Computed values

compound	symmetry	functional	convex hull distance ΔE$_{hull}$ [meV/atom]	cohesion energy [eV/atom]	density of states at the Fermi energy [per eV per atom]	unrenormalised electronic heat capacity coefficient [mJ/(mol K²)]	mass density [g/cm³]
La$_{3}$Ni$_{3}$Al	Cmcm, No. 63	r²SCAN	14	4.56	0.80	13.30	6.84
Ca$_{6}$Ag$_{2}$Ga	Fmmm, No. 69	r²SCAN	38	2.60	0.56	11.97	3.17